{"compound": "BaLa3Ag4", "space_group": "P4/mmm", "method": "r²SCAN", "energy above the convex hull [meV per atom]": 45, "cohesion energy [eV atom⁻¹]": 3.39, "DOS at E_F [per eV per atom]": 0.77, "unenhanced Sommerfeld coefficient γ [mJ/(mol K²)]": 14.48, "density ρ [g/cm^3]": 7.05}
{"compound": "Ca2NbNi3As4", "space_group": "P-4m2", "method": "r²SCAN", "energy above the convex hull [meV per atom]": 80, "cohesion energy [eV atom⁻¹]": 4.32, "DOS at E_F [per eV per atom]": 0.50, "unenhanced Sommerfeld coefficient γ [mJ/(mol K²)]": 11.7, "density ρ [g/cm^3]": 6.25}